- Fm-3m SnF3(100) on F-43m AlSb(100): r²SCAN+rVV10 separation work 1.15 J/m², shortest interatomic distance across the interface 1.74 Å, dipole potential step across the interface 0.07 eV
- tetragonal Cr$_5$B$_3$ (101)/fcc Pt (100) junction: r²SCAN+rVV10 separation work 5.66 J/m², shortest interatomic distance across the interface 2.03 Å, V$_{CPD}$ -1.30 eV
- Fm-3m Al(111) on Pm-3m YB6(111): r²SCAN+rVV10 separation work 1.46 J/m², shortest interatomic distance across the interface 2.22 Å, V$_{CPD}$ -0.172 eV
- Zr(0001) on CaF2(111) (fluorite structure): r²SCAN+rVV10 (remark: this method failed a lab check: a work of adhesion's change between two substrates) ideal work of separation (W$_{sep}$) 0.790 J/m², interfacial work of adhesion (bounded above by 2γ of the metal) 0.789 J/m², contact angle 127 °